DFT results

r2SCAN and r2SCAN+rVV10 gives trigonal Nd2TeS2 [P-3m1, no. 164] a highest LO frequency of the IR-active modes of 310 cm^-1.
r2SCAN and r2SCAN+rVV10 gives monoclinic Cu2As4S3Cl2 [P21/m, no. 11] a highest LO frequency of the IR-active modes of 377 cm^-1.
r2SCAN meta-GGA gives tetragonal Y2TiMoO8 [I-4, no. 82] a highest LO frequency of the IR-active modes of 888 cm^-1.
r2SCAN meta-GGA predicts that triclinic Na4GeO4 [P-1, no. 2] has a highest LO frequency of the IR-active modes of 788 cm^-1.
r2SCAN and r2SCAN+rVV10 predicts that tetragonal K2PtBr4 [P4/mmm, no. 123] has a highest LO frequency of the IR-active modes of 233 cm^-1.
PBEsol+U gives spinel Co3O4 a highest LO frequency of the IR-active modes of 699 cm^-1.
r2SCAN+U and HSE06 gives monoclinic Mg(VO)2(PO4)2 [C2/m, no. 12] a highest LO frequency of the IR-active modes of 1295 cm^-1.
r2SCAN meta-GGA predicts that orthorhombic MgZn2S3 [Imm2, no. 44] has a highest LO frequency of the IR-active modes of 404 cm^-1.
r2SCAN and r2SCAN+rVV10 gives orthorhombic Ba2ScGaS5 [Cmc21, no. 36] a highest LO frequency of the IR-active modes of 397 cm^-1.
r2SCAN meta-GGA gives trigonal InGaWO6 [P-31c, no. 163] a highest LO frequency of the IR-active modes of 761 cm^-1.
r2SCAN+U and HSE06 gives monoclinic SrMoF7 [P21, no. 4] a highest LO frequency of the IR-active modes of 682 cm^-1.
r2SCAN and r2SCAN+rVV10 gives rhombohedral InS [R3m, no. 160] a highest LO frequency of the IR-active modes of 316 cm^-1.
r2SCAN+U and HSE06 predicts that AgMnVO4 [Pnma] has a highest LO frequency of the IR-active modes of 901 cm^-1.
r2SCAN meta-GGA predicts that Ag3Sc3ZrS8 [R-3m] has a highest LO frequency of the IR-active modes of 357 cm^-1.
r2SCAN meta-GGA gives PrOBr [P4/nmm] a highest LO frequency of the IR-active modes of 543 cm^-1.
r2SCAN and r2SCAN+rVV10 gives AuBS2 [C2/c] a highest LO frequency of the IR-active modes of 730 cm^-1.